Simulation summary

Compound  Space group  System  Functional  Result
ZrNi4Sb  F-43m  +1.2% biaxial strain in the (001) plane  PBEsol+DMFT  Sommerfeld coefficient 43.500 mJ/(mol K²)
tetragonal Co3Al2Si  P4/mmm  -  PBEsol+DMFT  Sommerfeld coefficient 21.870 mJ/(mol K²)
tetragonal Ti2NbMo5  I4/mmm  -  r2SCAN meta-GGA  convex hull distance ΔE_hull 61 meV per atom; atomisation energy per atom 5.58 eV atom⁻¹; density of states at the Fermi energy 1.02 per eV per atom; Sommerfeld parameter γ from the bare DOS at E_F 19.20 mJ/(mol K²); calculated density 8.75 g/cc
hexagonal Mg3Ni2AuIn3  P-62m  -  r2SCAN meta-GGA  convex hull distance ΔE_hull 103 meV per atom; atomisation energy per atom 3.00 eV atom⁻¹; density of states at the Fermi energy 0.26 per eV per atom; Sommerfeld parameter γ from the bare DOS at E_F 5.49 mJ/(mol K²); calculated density 7.64 g/cc; formation energy with SOC -0.223 eV atom⁻¹